First-principles data

r2SCAN+rVV10 run on V2CrTe6 (C2/m) finished: net spin moment = 0.58 μB per atom
r2SCAN+rVV10 run on MoO2F (P3121) finished: net spin moment = 0.00 μB per atom